First-principles data

Crystal, Symmetry, Method, Conventional cell volume (72 atoms) [Å³]
orthorhombic silicon dioxide, "Cmc2₁, #36", r2SCAN+rVV10, 1192